Formula; Space group; Functional; Result
tetragonal RuVTa; P4/nmm; r²SCAN; "states at Fermi level with spin-orbit coupling 0.55 per eV per atom; cohesive energy with spin-orbit coupling 6.42 eV/atom"
monoclinic AuFeO; Cm; r²SCAN; states at Fermi level with spin-orbit coupling 0.49 per eV per atom
tetragonal Sc₃Te; P4/mmm; r²SCAN; states at Fermi level with spin-orbit coupling 0.90 per eV per atom
tetragonal Ni₁₂NbSb₃; P4/mmm; r²SCAN; states at Fermi level with spin-orbit coupling 0.64 per eV per atom